DFT results

We ran r²SCAN on Ag4RuO5 (space group P-1) and found that its V/N is 14.4 Å3/atom.